Computed values

## Na2In2SiS6 in Cc
r²SCAN results
remark: signs depend on the cell's orientation
d33 (SHG): -5.49 pm/V
d11 (SHG): 4.22 pm/V
d13 (SHG): -4.16 pm/V
d31 (SHG): 2.12 pm/V
d32 (SHG): 1.92 pm/V
d12 (SHG): -0.97 pm/V

## SrMg3SnN4 in Cm
r²SCAN results
remark: signs depend on the cell's orientation
d13 (SHG): -16.8 pm/V
d32 (SHG): -7.85 pm/V
d11 (SHG): -4.61 pm/V
d31 (SHG): -4.44 pm/V
d12 (SHG): 3.22 pm/V
d33 (SHG): 0.49 pm/V

## LaGaSe2 in Cm
r²SCAN results
remark: signs depend on the cell's orientation
d33 (SHG): -54.1 pm/V
d32 (SHG): 44.9 pm/V
d31 (SHG): 24.9 pm/V
d12 (SHG): 9.11 pm/V
d11 (SHG): 6.30 pm/V
d13 (SHG): 4.71 pm/V

## K2Hg3Ge2S8 in C2
r²SCAN results
remark: signs depend on the cell's orientation
d16 (SHG): -12.8 pm/V
d23 (SHG): 7.79 pm/V
d14 (SHG): -3.19 pm/V
d22 (SHG): -1.05 pm/V

## CsSbClF3 in I-42m
r²SCAN results
remark: signs depend on the cell's orientation
d14 (SHG): -0.11 pm/V

## lunar caustic in R3m
r²SCAN results
remark: signs depend on the cell's orientation
d22 (SHG): 6.99 pm/V
d31 (SHG): 3.25 pm/V
d33 (SHG): 1.06 pm/V

## K2CaZr(C2O4)4·8H2O in I-4
r²SCAN results
remark: signs depend on the cell's orientation
d31 (SHG): 0.46 pm/V
d14 (SHG): 0.07 pm/V

## ZrPtSn in F-43m
r²SCAN results
remark: signs depend on the cell's orientation
d14 (SHG): -53.2 pm/V